Ba2Rh3PtSb4 [P-4m2] by r2SCAN meta-GGA => states at the Fermi level per eV per atom of its element (Ba 5d) 0.44, states at the Fermi level per eV per atom of its element (Rh 4d) 0.64, states at the Fermi level per eV per atom of its element (Pt 5d) 0.43, states at the Fermi level per eV per atom of its element (Sb 5s) 0.037, states at the Fermi level per eV per atom of its element (Sb 5p) 0.44
HfPd9Al2 [P4/mmm] by r2SCAN meta-GGA => states at the Fermi level per eV per atom of its element (Hf 5d) 0.32, states at the Fermi level per eV per atom of its element (Pd 4d) 0.53, states at the Fermi level per eV per atom of its element (Al 3p) 0.14
La2RhCu4Ga3 [P-4m2] by r2SCAN meta-GGA => states at the Fermi level per eV per atom of its element (La 5d) 0.77, states at the Fermi level per eV per atom of its element (La 4f) 0.10, states at the Fermi level per eV per atom of its element (Rh 4d) 0.79, states at the Fermi level per eV per atom of its element (Cu 3d) 0.15, states at the Fermi level per eV per atom of its element (Ga 4s) 0.072, states at the Fermi level per eV per atom of its element (Ga 4p) 0.66
KZn2Ge2 [I4/mmm] by r2SCAN meta-GGA => states at the Fermi level per eV per atom of its element (Zn 3d) 0.014, states at the Fermi level per eV per atom of its element (Ge 4s) 0.018, states at the Fermi level per eV per atom of its element (Ge 4p) 0.47
Ta2FePt9 [P4/mmm] by r2SCAN meta-GGA => states at the Fermi level per eV per atom of its element (Ta 5d) 0.21, states at the Fermi level per eV per atom of its element (Fe 3d) 0.41, states at the Fermi level per eV per atom of its element (Pt 5d) 0.074
Pd6P [P21/c] by r2SCAN meta-GGA => states at the Fermi level per eV per atom of its element (Pd 4d) 0.36, states at the Fermi level per eV per atom of its element (P 3p) 0.37
Cu13As2 [P-1] by r2SCAN meta-GGA => states at the Fermi level per eV per atom of its element (Cu 3d) 0.094, states at the Fermi level per eV per atom of its element (As 4s) 0.045, states at the Fermi level per eV per atom of its element (As 4p) 0.44
Mn3NiAl4 [Pmmm] by r2SCAN meta-GGA => states at the Fermi level per eV per atom of its element (Mn 3d) 0.71, states at the Fermi level per eV per atom of its element (Ni 3d) 0.48, states at the Fermi level per eV per atom of its element (Al 3p) 0.18
NiInTe2 [I-42d] by r²SCAN+rVV10 => states at the Fermi level per eV per atom of its element (Ni 3d) 1.15, states at the Fermi level per eV per atom of its element (In 5s) 0.032, states at the Fermi level per eV per atom of its element (In 5p) 0.13, states at the Fermi level per eV per atom of its element (Te 5s) 0.023, states at the Fermi level per eV per atom of its element (Te 5p) 0.33
Ca2Cu4Ga5 [Immm] by r2SCAN meta-GGA => states at the Fermi level per eV per atom of its element (Ca 3d) 0.38, states at the Fermi level per eV per atom of its element (Cu 3d) 0.090, states at the Fermi level per eV per atom of its element (Ga 4s) 0.048, states at the Fermi level per eV per atom of its element (Ga 4p) 0.35
In2SnSe [I-42d] by r²SCAN+rVV10 => states at the Fermi level per eV per atom of its element (In 5s) 0.00, states at the Fermi level per eV per atom of its element (In 5p) 0.001, states at the Fermi level per eV per atom of its element (Sn 5s) 0.00, states at the Fermi level per eV per atom of its element (Sn 5p) 0.005, states at the Fermi level per eV per atom of its element (Se 4p) 0.002
La2Fe17C2 [C2/m] by r2SCAN meta-GGA => states at the Fermi level per eV per atom of its element (La 5d) 0.48, states at the Fermi level per eV per atom of its element (La 4f) 0.079, states at the Fermi level per eV per atom of its element (Fe 3d) 0.43, states at the Fermi level per eV per atom of its element (C 2p) 0.42
NbNiIn [I4mm] by r2SCAN meta-GGA => states at the Fermi level per eV per atom of its element (Nb 4d) 1.23, states at the Fermi level per eV per atom of its element (Ni 3d) 0.79, states at the Fermi level per eV per atom of its element (In 5s) 0.035, states at the Fermi level per eV per atom of its element (In 5p) 0.18
YBi12O20 [I23] by r2SCAN meta-GGA => states at the Fermi level per eV per atom of its element (Y 4d) 0.014, states at the Fermi level per eV per atom of its element (Bi 6s) 0.17, states at the Fermi level per eV per atom of its element (Bi 6p) 0.061, states at the Fermi level per eV per atom of its element (O 2p) 0.46
Sm2Co3Ge5 [Ibam] by r2SCAN meta-GGA => states at the Fermi level per eV per atom of its element (Sm 5d) 0.50, states at the Fermi level per eV per atom of its element (Co 3d) 0.79, states at the Fermi level per eV per atom of its element (Ge 4s) 0.028, states at the Fermi level per eV per atom of its element (Ge 4p) 0.24
BaPd [P63/mmc] by r2SCAN meta-GGA => states at the Fermi level per eV per atom of its element (Ba 5d) 0.30, states at the Fermi level per eV per atom of its element (Pd 4d) 0.036
PuPd6Hg [P4/mmm] by r2SCAN meta-GGA => states at the Fermi level per eV per atom of its element (Pu 6d) 0.42, states at the Fermi level per eV per atom of its element (Pu 5f) 0.56, states at the Fermi level per eV per atom of its element (Pd 4d) 0.20, states at the Fermi level per eV per atom of its element (Hg 5d) 0.039
ZrTaMn2 [P4/mmm] by r2SCAN meta-GGA => states at the Fermi level per eV per atom of its element (Zr 4d) 0.23, states at the Fermi level per eV per atom of its element (Ta 5d) 0.18, states at the Fermi level per eV per atom of its element (Mn 3d) 0.71
Ca2NiPd3Ge4 [P-4m2] by r2SCAN meta-GGA => states at the Fermi level per eV per atom of its element (Ca 3d) 0.34, states at the Fermi level per eV per atom of its element (Ni 3d) 0.71, states at the Fermi level per eV per atom of its element (Pd 4d) 0.26, states at the Fermi level per eV per atom of its element (Ge 4s) 0.055, states at the Fermi level per eV per atom of its element (Ge 4p) 0.48
Lu4Ni13C4 [Cmmm] by r2SCAN meta-GGA => states at the Fermi level per eV per atom of its element (Lu 5d) 0.24, states at the Fermi level per eV per atom of its element (Lu 4f) 0.002, states at the Fermi level per eV per atom of its element (Ni 3d) 0.51, states at the Fermi level per eV per atom of its element (C 2p) 0.22
Hf5Sb3 [Pnma] by r2SCAN meta-GGA => states at the Fermi level per eV per atom of its element (Hf 5d) 0.84, states at the Fermi level per eV per atom of its element (Sb 5s) 0.012, states at the Fermi level per eV per atom of its element (Sb 5p) 0.13
Fe2MnGa [I4/mmm] by r2SCAN meta-GGA => states at the Fermi level per eV per atom of its element (Fe 3d) 1.21, states at the Fermi level per eV per atom of its element (Mn 3d) 0.76, states at the Fermi level per eV per atom of its element (Ga 4s) 0.052, states at the Fermi level per eV per atom of its element (Ga 4p) 0.27
HfCo3Al2 [P-3m1] by r2SCAN meta-GGA => states at the Fermi level per eV per atom of its element (Hf 5d) 0.25, states at the Fermi level per eV per atom of its element (Co 3d) 0.27, states at the Fermi level per eV per atom of its element (Al 3p) 0.15
Sr2Pd6GeSb [C2/m] by r2SCAN meta-GGA => states at the Fermi level per eV per atom of its element (Sr 4d) 0.19, states at the Fermi level per eV per atom of its element (Pd 4d) 0.28, states at the Fermi level per eV per atom of its element (Ge 4s) 0.016, states at the Fermi level per eV per atom of its element (Ge 4p) 0.63, states at the Fermi level per eV per atom of its element (Sb 5s) 0.030, states at the Fermi level per eV per atom of its element (Sb 5p) 0.72